Simulation summary

Ca2Ag2Al (Immm) was studied in SevenNet-0 (machine-learned potential), where its unit cell volume (Z = 2) equals 244.9 Å³ and its volume per atom equals 24.49 Å³.
tetragonal GeNb2SiSb2 (P-4m2, No. 115) was studied in PET-OMat-S (machine-learned potential), where its unit cell volume equals 114.3 Å³, its number of formula units Z equals 1 and its volume per atom equals 19.04 Å³.